## Sr2Pt2Al (space group C2/c)
r2SCAN results
N_4d(E_F) of Sr in states/(eV·Sr atom): 0.20
N_5d(E_F) of Pt in states/(eV·Pt atom): 0.10
N_3p(E_F) of Al in states/(eV·Al atom): 0.51

## tetragonal RhCo4Ti5 (space group P4/mmm)
r2SCAN results
N_3d(E_F) of Ti in states/(eV·Ti atom): 0.78
N_3d(E_F) of Co in states/(eV·Co atom): 0.19
N_4d(E_F) of Rh in states/(eV·Rh atom): 0.42

## orthorhombic Sc3Sb (space group Pmmn)
r2SCAN results
N_3d(E_F) of Sc in states/(eV·Sc atom): 0.68
N_5s(E_F) of Sb in states/(eV·Sb atom): 0.009
N_5p(E_F) of Sb in states/(eV·Sb atom): 0.088

## orthorhombic Ag4BaGe (space group Cmcm)
r2SCAN results
N_5d(E_F) of Ba in states/(eV·Ba atom): 0.36
N_4d(E_F) of Ag in states/(eV·Ag atom): 0.040
N_4s(E_F) of Ge in states/(eV·Ge atom): 0.030
N_4p(E_F) of Ge in states/(eV·Ge atom): 0.56

## tetragonal Cu4La (space group I4/mmm)
r2SCAN results
N_5d(E_F) of La in states/(eV·La atom): 1.07
N_4f(E_F) of La in states/(eV·La atom): 0.096
N_3d(E_F) of Cu in states/(eV·Cu atom): 0.089

## PtIrSe4 (space group P2/m)
r2SCAN+rVV10 results
N_5d(E_F) of Pt in states/(eV·Pt atom): 0.10
N_5d(E_F) of Ir in states/(eV·Ir atom): 0.39
N_4p(E_F) of Se in states/(eV·Se atom): 0.23

## hexagonal Al2AuPtTi2 (space group P-6m2)
r2SCAN results
N_3d(E_F) of Ti in states/(eV·Ti atom): 0.83
N_5d(E_F) of Pt in states/(eV·Pt atom): 0.20
N_5d(E_F) of Au in states/(eV·Au atom): 0.093
N_3p(E_F) of Al in states/(eV·Al atom): 0.21

## orthorhombic Ru4TiHf3 (space group Pmmm)
r2SCAN results
N_5d(E_F) of Hf in states/(eV·Hf atom): 0.16
N_3d(E_F) of Ti in states/(eV·Ti atom): 0.32
N_4d(E_F) of Ru in states/(eV·Ru atom): 0.11

## orthorhombic In4Ni2Tm5 (space group Pbam)
r2SCAN results
N_5d(E_F) of Tm in states/(eV·Tm atom): 0.67
N_3d(E_F) of Ni in states/(eV·Ni atom): 0.27
N_5s(E_F) of In in states/(eV·In atom): 0.031
N_5p(E_F) of In in states/(eV·In atom): 0.35

## Cu2FeTi3(PO4)6 (space group P1)
r2SCAN+U results
N_3d(E_F) of Cu in states/(eV·Cu atom): 3.69
N_3d(E_F) of Fe in states/(eV·Fe atom): 0.006
N_3d(E_F) of Ti in states/(eV·Ti atom): 0.032
N_3p(E_F) of P in states/(eV·P atom): 0.011
N_2p(E_F) of O in states/(eV·O atom): 0.068

## orthorhombic Ni3Ba2Si5 (space group Ibam)
r2SCAN results
N_5d(E_F) of Ba in states/(eV·Ba atom): 0.31
N_3d(E_F) of Ni in states/(eV·Ni atom): 0.46
N_3p(E_F) of Si in states/(eV·Si atom): 0.31

## monoclinic LaAsO (space group P21/m)
r2SCAN results
N_5d(E_F) of La in states/(eV·La atom): 0.058
N_4f(E_F) of La in states/(eV·La atom): 0.023
N_4s(E_F) of As in states/(eV·As atom): 0.022
N_4p(E_F) of As in states/(eV·As atom): 0.28
N_2p(E_F) of O in states/(eV·O atom): 0.018